Simulation summary

When monoclinic NaZrVO$_5$ [#15] is calculated with hybrid DFT (HSE06), the computed energy band gap is 4.08 eV. When Mg2Co3Ni [R-3m] is calculated with DFT (r2SCAN), the worst-axis ρ$_{0λ}$ is 10.2 ×10⁻¹⁶ Ω m² and the transport spin polarization P$_t$ is 53 %. We ran DFT (r2SCAN) on tetragonal Ba$_2$Pt$_4$Zn$_3$Sn [#115] and found that its density of states at the Fermi energy including spin-orbit interaction is 0.43 per eV per atom. When tetragonal WNi$_4$Pt$_4$ [#139] is calculated with DFT (r2SCAN), the G is 92.3 GPa, the Young's modulus E is 246 GPa, the Poisson's ratio is 0.33, the calculated density is 16.5 g/cm^3, the inverse volume compressibility is 247 GPa and the elastic anisotropy index Aᵁ is 0.44. We ran PBEsol+DMFT on trigonal MoPtS$_2$Te$_2$ [#156] and found that its largest persistent d-electron local moment in the paramagnet is 2.386 μ_B and its maximum short-time (τ = 0) d-shell moment is 2.768 μ_B. We ran DFT (r2SCAN) on tetragonal Mg$_2$HfPt$_9$ [#123] and found that its ⟨V$_{Bader}$⟩(Mg) is 5.0 Å3, its ⟨V$_{Bader}$⟩(Hf) is 11.1 Å3 and its ⟨V$_{Bader}$⟩(Pt) is 18.3 Å3. When F$\bar{4}$3m GaAs(110) with a P4/nmm LaOCl(001) overlayer, coincidence cell 2 is calculated with r2SCAN+rVV10, the ideal work of separation is 0.182 J m-2, the shortest interatomic distance across the interface is 3.44 angstrom and the interface dipole (ID) is 0.0663 eV. When rhombohedral ZnIn$_4$N$_4$S [#160] (biaxially strained by +2% in the (0001) plane) is calculated with DFT (PBEsol), the wavenumber of the lowest-lying optical phonon at the Brillouin zone centre (negative if imaginary) is 43.69 cm⁻¹. We ran r2SCAN+rVV10 on a random alloy of CdSnAsP [I-42d] and found that its ΔE$_f$ is -0.17 eV/atom. When tetragonal Ho$_5$In$_3$ [#140] is calculated with DFT (r2SCAN), the G is 26.4 GPa, the Young's modulus E is 68.9 GPa, the Poisson's ratio is 0.31, the calculated density is 8.83 g/cm^3, the inverse volume compressibility is 58.2 GPa and the elastic anisotropy index Aᵁ is 2.1. We ran r2SCAN+rVV10 on orthorhombic Cs$_2$SiAs$_2$ [#72] and found that its calculated density is 4.22 g/cm^3. We ran HSE12s on SrIrSi [P4/nmm] and found that its N(E) within ~0.2 eV of E$_F$ is 0.411 states/eV per atom. We ran r2SCAN+rVV10 shifted to the HSE06 gap on monoclinic NaTlBeF$_4$ [#11] and found that its n$_∞$ is 1.62, its ε$_∞$ is 2.62, its index of refraction n for 589 nm light is 1.64, its birefringence in the long-wavelength limit is 0.035, its birefringence at 589 nm is 0.042 and its constringence is 37. When monoclinic Pd$_6$Ag$_3$Sb [#11] is calculated with DFT (r2SCAN), the ⟨V$_{Bader}$⟩(Pd) is 16.3 Å3, the ⟨V$_{Bader}$⟩(Ag) is 16.0 Å3 and the ⟨V$_{Bader}$⟩(Sb) is 16.7 Å3. We ran hybrid DFT (HSE06) on tetragonal Ra$_2$LaAmO$_6$ [#87] and found that its computed min. direct gap is 3.29 eV. When Fm$\bar{3}$m NaBr(100) with a R$\bar{3}$m KTbS$_2$(10$\bar{1}$4) overlayer is calculated with r2SCAN+rVV10, the ideal work of separation is 0.65 J m-2, the shortest interatomic distance across the interface is 2.79 angstrom and the interface dipole (ID) is 0.01 eV. When the (100) surface of AuCu2NiSn2 [C2/m] (6.5 Å film) is calculated with vdW-DF2 (remark: doubtful: it includes the strain energy of another functional's geometry), the surface energy γ is 0.38 J m-2. When orthorhombic Ba$_2$ZnBi$_2$ [#72] is calculated with HSE06+SOC, the c-axis electrical conductivity per relaxation time σ/τ of the undoped material at 300 K is 4.3 ×10¹⁸ per Ω m s, the c-axis electrical conductivity per relaxation time σ/τ of the undoped material at 600 K is 6.6 ×10¹⁸ per Ω m s and the c-axis electrical conductivity per relaxation time σ/τ of the undoped material at 900 K is 9.9 ×10¹⁸ per Ω m s. When electron carriers in monoclinic Ag$_2$SeF$_6$ [#12] is calculated with r2SCAN+SOC, the (PF/τ)_max (300 K, abs(S) ≥ 100 μV/K) is 15 ×10¹⁰ W/(m K² s). When glassy Sn$_6$Sb$_{12}$Se$_{82}$ (at.%) is calculated with r2SCAN+rVV10 (remark: a learned potential made the glass), the mass density (ρ) is 4.691 g/cm^3, the elastic modulus is 15.317 GPa, the mean bond length ⟨d⟩ is 2.507 angstrom and the energy of formation ΔE$_f$ is -0.047 eV/atom. When the N self-interstitial in glassy Al$_{50}$N$_{50}$ (at.%) (arithmetic mean over sites, Fermi level at E$_V$, with respect to molecular N$_2$) is calculated with DFT (r2SCAN) (remark: the same calculation in HSE06 failed its lab check in oxides; a learned potential made the glass), the formation energy for q = +1 is 1.26 eV, the formation energy for q = 0 is 1.63 eV, the formation energy for q = -1 is 2.22 eV, the formation energy for q = -2 is 4.34 eV and the formation energy for q = -3 is 5.96 eV. When orthorhombic La$_3$VO$_6$ [#36] is calculated with r2SCAN+U, the hole effective mass along the c axis is 12 m_0, the b-axis hole effective mass is 16 m_0 and the hole effective mass along the a axis is 17 m_0. We ran r2SCAN+rVV10 on F$\bar{4}$3m AlP(110) with a F$\bar{4}$3m GaP(110) overlayer and found that its ideal work of separation is 2.21 J m-2, its shortest interatomic distance across the interface is 2.36 angstrom and its interface dipole (ID) is 0.141 eV. We ran r2SCAN+D3(BJ) on rhombohedral In$_2$Ga$_2$S$_3$Se [#160] (biaxially strained by -1% in the (0001) plane) and found that its wavenumber of the lowest-lying optical phonon at the Brillouin zone centre (negative if imaginary) is 20.42 cm⁻¹.